Formula & Space group & Case & Functional & Remark & Result \\
\hline
KMo3S3 & P6_3/m & holes & r²SCAN + SOC & The undoped crystal's own electrons and holes change the coefficient by 10 μV/K or more up to 10²⁰ per cm³ at 300 K, up to 10²⁰ at 600 K and up to 10²⁰ at 900 K, and the second set's often at heavier doping and lower temperature too. Those values, of which some even have their sign reversed, hang on the overlap, and on giving electrons and holes the same relaxation time. r2SCAN can close a real gap. HSE06 gives these bands no gap & 900 K Seebeck coefficient when doped to 1e+18 carriers per cubic centimeter -3 μV/K; 900 K Seebeck coefficient when doped to 1e+19 carriers per cubic centimeter -3 μV/K; 900 K Seebeck coefficient when doped to 1e+20 carriers per cubic centimeter -4 μV/K \\
La3AlS6 & Cmc21 & holes & HSE06 + SOC & - & 900 K Seebeck coefficient when doped to 1e+18 carriers per cubic centimeter 696 μV/K; 900 K Seebeck coefficient when doped to 1e+19 carriers per cubic centimeter 498 μV/K; 900 K Seebeck coefficient when doped to 1e+20 carriers per cubic centimeter 301 μV/K; 900 K Seebeck coefficient when doped to 1e+21 carriers per cubic centimeter 117 μV/K \\
CaCd2P2 & P-3m1 & holes & HSE06 + SOC & - & 900 K Seebeck coefficient when doped to 1e+18 carriers per cubic centimeter 659 μV/K; 900 K Seebeck coefficient when doped to 1e+19 carriers per cubic centimeter 461 μV/K; 900 K Seebeck coefficient when doped to 1e+20 carriers per cubic centimeter 267 μV/K; 900 K Seebeck coefficient when doped to 1e+21 carriers per cubic centimeter 100 μV/K \\
C2H4AgN5O5 & Cc & holes & r²SCAN + SOC & The holes are so heavy that they may hop rather than move in bands, which the calculation assumes & 900 K Seebeck coefficient when doped to 1e+18 carriers per cubic centimeter 828 μV/K; 900 K Seebeck coefficient when doped to 1e+19 carriers per cubic centimeter 629 μV/K; 900 K Seebeck coefficient when doped to 1e+20 carriers per cubic centimeter 431 μV/K; 900 K Seebeck coefficient when doped to 1e+21 carriers per cubic centimeter 230 μV/K \\